First-principles data

When Hf3Ru5B2 in #127 is calculated with DFT (r2SCAN), the real permittivity ε′ at 633 nm is 15 and the ε″(633 nm) is 18.
When a Sr2FeUO6(001) slab in #14 (terminated by half a layer of Sr2O2 over 2 O, from the bulk band edges) is calculated with r²SCAN+U, the surface EA is 1.6 eV.
We ran DFT (r2SCAN) on Zn substituting for Al in TiMo6Al in Pm-3 (1 in 4) and found that its lattice parameter a is 4.986 Å, its ⟨dNN⟩ (dopant site, 12-fold coordination) is 2.787 Å and its change in average atomic volume is -0.180 %.
We ran DFT (r2SCAN) on YNiGa2Al4 in P4/mmm and found that its principal component of the electric field gradient at the yttrium site is 4.51 ×10²¹ V/m², its Y-site field-gradient asymmetry parameter is 0.00, its principal component of the electric field gradient at the nickel site is 0.32 ×10²¹ V/m², its Ni-site field-gradient asymmetry parameter is 0.00, its Ni quadrupolar coupling constant CQ (absolute value) is 1.27 MHz and its frequency of the uppermost Ni NQR line is 0.634 MHz.
We ran r²SCAN+U on BaYFe2O5 in #123 and found that its Pugh ratio (K/G) is 1.85, its longitudinal sound velocity vL is 6.50 km/s, its shear wave velocity is 3.64 km/s, its average sound velocity is 4.06 km/s, its Debye temperature (ΘD) is 516 K and its minimum phonon thermal conductivity is 1.4 W/m·K.
We ran DFT (r2SCAN) on Co5PtS8 in #216 and found that its ratio of absorption cross-section to particle volume for a small sphere suspended in water at wavelengths of 400 to 700 nm is 16 μm²/μm³ and its ratio of absorption cross-section to particle volume for a small sphere suspended in water at wavelengths of 700 to 1350 nm is 6.7 μm²/μm³.
We ran DFT (r2SCAN) on CuGaPb2 in #140 and found that its incompressibility is 55 GPa.
When Sr2MgTaO5F in #8 (ion: Mn2+) is calculated with r²SCAN+U, scaled to measurement, the Mn²⁺ luminescence energy from r2SCAN+U is 1.64 eV.
We ran DFT (r2SCAN) on the Nb 3d core level of InNbO4 in P2/c (reference: niobium, in space group 229) and found that its binding energy relative to the valence band maximum is 204.60 eV, its core-level shift is 2.30 eV, its initial-state component of the XPS chemical shift is 0.50 eV and its screening contribution to the core-level shift is 1.81 eV.
When Sr2RhPtIn4 in #38 is calculated with DFT (r2SCAN), the elastic modulus c44 is 27.3 GPa, the elastic modulus c55 is 29.1 GPa and the elastic modulus c66 is 53.8 GPa.
When (NH4)2ReF6 in #164 is calculated with r²SCAN+rVV10, the valence-band separation Ev1 − Ev2 within the VBM spin channel is 0.00 eV.
When Y on Sr's site in SrAlF5 in P21/c (site 4e at 0.26 0.72 0.54) is calculated with r²SCAN with HSE06 band edges, the emission linewidth at 300 K for hole capture by the 0 charge state is 0.82 eV.
We ran r²SCAN with spin–orbit coupling on electrons in Sc2Se2S in C2/m (remark: The undoped crystal's own electrons and holes change the coefficient by 10 μV/K or more up to 10¹⁸ per cm³ at 900 K, and the second set's often at heavier doping and lower temperature too. Those values hang on the gap, and on giving electrons and holes the same relaxation time. r2SCAN usually makes a gap too narrow. HSE06 gives these bands a gap of 1.41 eV) and found that its peak thermoelectric power factor per relaxation time at 300 K is 13 ×10¹⁰ W/(m K² s), its peak thermoelectric power factor per relaxation time at 600 K is 31 ×10¹⁰ W/(m K² s) and its peak thermoelectric power factor per relaxation time at 900 K is 48 ×10¹⁰ W/(m K² s).
We ran Boltzmann equation in r²SCAN+U on Sr4Mn3O10 in Cmce (temperature: 300) (remark: without scattering by spins) and found that its mean phonon thermal conductivity κph at 300 K calculated using r2SCAN with a Hubbard U correction is 1.90 W/m·K, its κ_lat along the lowest-conductivity axis (T = 300 K, BTE, r²SCAN+U) is 1.27 W/m·K and its κ_lat anisotropy ratio (max/min) at 300 K from BTE calculations using r2SCAN with a Hubbard U correction is 1.93.
We ran DFT (r2SCAN) on half-Heusler TiPdSn (remark: signs depend on the cell's orientation) and found that its d14 coefficient for second-harmonic generation is 29.9 pm/V.
We ran DFT (r2SCAN) on Y2Zr2O7 in P-1 and found that its total (electronic + ionic) dielectric constant is 18.